| Formula | Space group | Method | μ₀M_spin [T] | lab value |
|---|---|---|---|---|
| Co-Zn-In compound Co2ZnIn5 | P42/m | r²SCAN + spin-orbit coupling | 0.07 | - |
| Hf-Cr-Pd compound Hf2CrPd | P4/mmm | r²SCAN + spin-orbit coupling | 0.18 | - |
| Fe2Ni6Ga | C2/m | r²SCAN + spin-orbit coupling | 1.11 | - |
| Ni-Pd-Au compound NiPd4Au | Pmmm | r²SCAN + spin-orbit coupling | 0.26 | - |
| K2Co3S4 (potassium cobalt sulfide) | Fmmm | r²SCAN + spin-orbit coupling | 0.19 | - |
| Hf-Zr-Co compound HfZr5Co6 | Immm | r²SCAN + spin-orbit coupling | 0.34 | - |
| Ta6Mn5Co | Immm | r²SCAN + spin-orbit coupling | 0.11 | - |
| V3Ru4Si (vanadium ruthenium silicide) | R-3m | r²SCAN + spin-orbit coupling | 0.19 | - |
| Mn-Co-Ni compound MnCo2Ni5 | Fmm2 | r²SCAN + spin-orbit coupling | 1.49 | - |
| CrMn2Fe | Fm-3m | r²SCAN + spin-orbit coupling | 0.93 | - |
| CuCrRhSe4 (copper chromium rhodium selenide) | Imma | r²SCAN + spin-orbit coupling | 0.21 | CuCrRhSe4 (spinel, Fd-3m): saturation moment per atom 0.3 μB |
| Mg-Hf-Fe compound Mg3HfFe8 | R3m | r²SCAN + spin-orbit coupling | 1.23 | - |
| FeCo2RhN | P4/mmm | r²SCAN + spin-orbit coupling | 1.60 | - |
| Fe6GeB2 | Immm | r²SCAN + spin-orbit coupling | 1.78 | - |
| Ta2Co3Rh3 | Pmmm | r²SCAN + spin-orbit coupling | 0.37 | - |
| Ni5Pt2Cu2 | C2/m | r²SCAN + spin-orbit coupling | 0.46 | - |
| Co-Rh-Pd compound Co2Rh3Pd | Cmcm | r²SCAN + spin-orbit coupling | 1.03 | - |
| Ni-Pd-Pt compound Ni2PdPt3 | P4/mmm | r²SCAN + spin-orbit coupling | 0.48 | - |
| Cr-Ni-Zn compound CrNi9Zn2 | P4/mmm | r²SCAN + spin-orbit coupling | 0.08 | - |
| Ti-V-Mn compound TiVMn2 | P4/mmm | r²SCAN + spin-orbit coupling | 0.24 | - |
| RaFeTeO6 | P312 | r²SCAN + spin-orbit coupling | 0.33 | - |
| Hf-Co-Ir compound Hf3Co2Ir | P4/mmm | r²SCAN + spin-orbit coupling | 0.30 | - |
| Sc-Hf-Fe-Cu compound ScHfFeCu | P4mm | r²SCAN + spin-orbit coupling | 0.12 | - |